HfZr2Ni intermetallic (No. 63) by r²SCAN => ρλ product along the least favorable axis 22.0 ×10⁻¹⁶ Ω m²
CrZn3 (Cmcm) by r²SCAN => ρλ product along the least favorable axis 41.2 ×10⁻¹⁶ Ω m²
Mg7Zr intermetallic (No. 139) by r²SCAN => ρλ product along the least favorable axis 27.3 ×10⁻¹⁶ Ω m²
palladium platinum sulfide PdPt4S8 (No. 166) by r²SCAN => ρλ product along the least favorable axis 87.8 ×10⁻¹⁶ Ω m²
Mg3Bi intermetallic (No. 139) by r²SCAN => ρλ product along the least favorable axis 12.8 ×10⁻¹⁶ Ω m²
tantalum palladium antimonide TaPd9Sb2 (No. 123) by r²SCAN => ρλ product along the least favorable axis 25.2 ×10⁻¹⁶ Ω m²
FeRhIr intermetallic (No. 107) by r²SCAN => ρλ product along the least favorable axis 12.1 ×10⁻¹⁶ Ω m²
calcium platinum silicide CaPt4Si2 (No. 136) by r²SCAN => ρλ product along the least favorable axis 23.1 ×10⁻¹⁶ Ω m²
strontium iridium tin arsenide Sr2Ir4SnAs3 (No. 115) by r²SCAN => ρλ product along the least favorable axis 33.6 ×10⁻¹⁶ Ω m²
barium gold oxide Ba6Au3O (No. 36) by r²SCAN => ρλ product along the least favorable axis 72.0 ×10⁻¹⁶ Ω m²
La4Ag3Ga (P4/mmm) by r²SCAN => ρλ product along the least favorable axis 33.4 ×10⁻¹⁶ Ω m², current spin polarisation P -12 %
Y2Au4ZnAl3 intermetallic (No. 115) by r²SCAN => ρλ product along the least favorable axis 22.8 ×10⁻¹⁶ Ω m²
strontium palladium gold antimonide Sr2Pd3AuSb4 (No. 115) by r²SCAN => ρλ product along the least favorable axis 33.1 ×10⁻¹⁶ Ω m²
La6CoIrSn2 intermetallic (No. 12) by r²SCAN => ρλ product along the least favorable axis 37.2 ×10⁻¹⁶ Ω m²
3R-CaGe2 by r²SCAN => ρλ product along the least favorable axis 85.8 ×10⁻¹⁶ Ω m²
PdAuZn4 (C2/m) by r²SCAN => ρλ product along the least favorable axis 9.87 ×10⁻¹⁶ Ω m²
strontium calcium tin nitride Sr2Ca5Sn3N2 (No. 65) by r²SCAN => ρλ product along the least favorable axis 360 ×10⁻¹⁶ Ω m²
Mg2Zn5 intermetallic (No. 72) by r²SCAN => ρλ product along the least favorable axis 13.0 ×10⁻¹⁶ Ω m²
Y6RhPd2 intermetallic (No. 14) by r²SCAN => ρλ product along the least favorable axis 47.2 ×10⁻¹⁶ Ω m²
Au2SiTe4 (No. 121) by r2SCAN+rVV10 => ρλ product along the least favorable axis 34.7 ×10⁻¹⁶ Ω m²
VMnSi (P-62m) by r²SCAN => ρλ product along the least favorable axis 32.1 ×10⁻¹⁶ Ω m²
Ca4RhCuZn2 intermetallic (No. 187) by r2SCAN+rVV10 => ρλ product along the least favorable axis 19.6 ×10⁻¹⁶ Ω m²
Y2NiPt intermetallic (No. 11) by r²SCAN => ρλ product along the least favorable axis 24.4 ×10⁻¹⁶ Ω m²
Ta3Be2 intermetallic (No. 127) by r²SCAN => ρλ product along the least favorable axis 11.8 ×10⁻¹⁶ Ω m²